We ran r²SCAN on YNiGa2Al2 (space group Cmcm) and found that its Y-4d N(EF) per eV per Y atom is 0.49, its Ni-3d N(EF) per eV per Ni atom is 0.26, its Ga-4s N(EF) per eV per Ga atom is 0.056, its Ga-4p N(EF) per eV per Ga atom is 0.26 and its Al-3p N(EF) per eV per Al atom is 0.17.
We ran r2SCAN+rVV10 on MnIrTe₄ (space group P2/m, no. 10) and found that its Mn-3d N(EF) per eV per Mn atom is 0.16, its Ir-5d N(EF) per eV per Ir atom is 0.34, its Te-5s N(EF) per eV per Te atom is 0.009 and its Te-5p N(EF) per eV per Te atom is 0.38.
We ran r²SCAN on Ni6CuZn3 (space group P21/m) and found that its Ni-3d N(EF) per eV per Ni atom is 0.83, its Cu-3d N(EF) per eV per Cu atom is 0.18 and its Zn-3d N(EF) per eV per Zn atom is 0.010.
We ran r²SCAN on Y₂Pd₄InSi₃ (space group P-4m2, no. 115) and found that its Y-4d N(EF) per eV per Y atom is 0.72, its Pd-4d N(EF) per eV per Pd atom is 0.27, its In-5s N(EF) per eV per In atom is 0.042, its In-5p N(EF) per eV per In atom is 0.31 and its Si-3p N(EF) per eV per Si atom is 0.44.
When Ca₂Ni₄ZnSn₃ (space group P-4m2, no. 115) is calculated with r²SCAN, the Ca-3d N(EF) per eV per Ca atom is 0.40, the Ni-3d N(EF) per eV per Ni atom is 0.64, the Zn-3d N(EF) per eV per Zn atom is 0.010, the Sn-5s N(EF) per eV per Sn atom is 0.045 and the Sn-5p N(EF) per eV per Sn atom is 0.57.
We ran r²SCAN on Ba₃AuGa (space group Fmmm, no. 69) and found that its Ba-5d N(EF) per eV per Ba atom is 0.90, its Au-5d N(EF) per eV per Au atom is 0.040, its Ga-4s N(EF) per eV per Ga atom is 0.031 and its Ga-4p N(EF) per eV per Ga atom is 0.53.
We ran r²SCAN on MgCuSn (space group P-62m, no. 189) and found that its Cu-3d N(EF) per eV per Cu atom is 0.063, its Sn-5s N(EF) per eV per Sn atom is 0.052 and its Sn-5p N(EF) per eV per Sn atom is 0.45.
When Nb₅Mn₄P₄ (space group I4/m, no. 87) is calculated with r²SCAN, the Nb-4d N(EF) per eV per Nb atom is 0.62, the Mn-3d N(EF) per eV per Mn atom is 0.75 and the P-3p N(EF) per eV per P atom is 0.076.
We ran r²SCAN on Fe₃Zn₁₃ (space group Amm2, no. 38) and found that its Fe-3d N(EF) per eV per Fe atom is 0.84 and its Zn-3d N(EF) per eV per Zn atom is 0.008.
We ran r²SCAN on TiFe2Ir (space group F-43m) and found that its Ti-3d N(EF) per eV per Ti atom is 0.27, its Fe-3d N(EF) per eV per Fe atom is 0.29 and its Ir-5d N(EF) per eV per Ir atom is 0.18.
When Y2ScSi2 (space group Immm) is calculated with r²SCAN, the Y-4d N(EF) per eV per Y atom is 0.58, the Sc-3d N(EF) per eV per Sc atom is 0.67 and the Si-3p N(EF) per eV per Si atom is 0.092.
When Y₂Ta₄Al₃C₃ (space group C2/c, no. 15) is calculated with r²SCAN, the Y-4d N(EF) per eV per Y atom is 0.57, the Ta-5d N(EF) per eV per Ta atom is 0.69, the Al-3p N(EF) per eV per Al atom is 0.16 and the C-2p N(EF) per eV per C atom is 0.088.
When YAuZn₃ (space group Cmcm, no. 63) is calculated with r²SCAN, the Y-4d N(EF) per eV per Y atom is 0.90, the Au-5d N(EF) per eV per Au atom is 0.062 and the Zn-3d N(EF) per eV per Zn atom is 0.008.
When Ti₃Mn₄Ga (space group P4/mmm, no. 123) is calculated with r²SCAN, the Ti-3d N(EF) per eV per Ti atom is 0.90, the Mn-3d N(EF) per eV per Mn atom is 0.78, the Ga-4s N(EF) per eV per Ga atom is 0.035 and the Ga-4p N(EF) per eV per Ga atom is 0.28.
We ran r²SCAN on Sr₅Ga₂Sb (space group I4/mcm, no. 140) and found that its Sr-4d N(EF) per eV per Sr atom is 0.33, its Ga-4s N(EF) per eV per Ga atom is 0.011, its Ga-4p N(EF) per eV per Ga atom is 0.51, its Sb-5s N(EF) per eV per Sb atom is 0.002 and its Sb-5p N(EF) per eV per Sb atom is 0.062.
We ran r²SCAN on YPd₂Zn (space group Pmmn, no. 59) and found that its Y-4d N(EF) per eV per Y atom is 0.64, its Pd-4d N(EF) per eV per Pd atom is 0.12 and its Zn-3d N(EF) per eV per Zn atom is 0.008.